## Ti3MoRh (No. 63)
r2SCAN results
unit cell volume (Z = 4): 310.0 Å³

## 4H hexagonal silver
mBEEF results
unit cell volume: 69.96 Å³
number of atoms in the cell: 4

## LaAuO (P4/nmm)
MS0 results
unit cell volume: 122.6 Å³
number of atoms in the cell: 6
volume per atom: 20.44 Å³

## InGe2 (No. 139)
PBEsol results
unit cell volume: 125.9 Å³
number of formula units Z: 2